| crystal | space group | system | functional | surface EA [eV] |
|---|---|---|---|---|
| wurtz-kesterite Li2CoSnS4 | - | (011) surface plane, top layer 0.5 Li (out of LiS), then S, from the bulk band edges | DFT (r2SCAN) | 4.17 |
| monoclinic ordered Cu2Hg0.6Zn0.4SnS4 | C2 | (11-4) surface plane, top layer Cu10S10, then Hg3Zn2Sn5S10, from the bulk band edges | DFT (r2SCAN) | 5.48 |
| BaSrHfSnO6 | F-43m | (100) surface, ending in HfSnO4 over BaSrO2, from the bulk band edges | hybrid DFT (HSE06) | 0.56 |
| tetragonal spinel LiZnNbO4 | P4322 | (100) surface, ending in half a plane of Li over 2 O, from the bulk band edges | hybrid DFT (HSE06) | 2.71 |